First-principles data

AlBiO<sub>6</sub>Sb [P-31c, No. 163] by r²SCAN -> convex hull distance ΔE<sub>hull</sub> 70 meV atom⁻¹, E<sub>coh</sub> 4.69 eV/atom, Fermi-level density of states 0.24 per eV per atom, unrenormalized Sommerfeld coefficient γ<sub>0</sub> 5.04 mJ/(mol K²), calculated density 7.04 g/cm^3, formation energy E<sub>f</sub> calculated with spin–orbit coupling (SOC) -1.798 eV/atom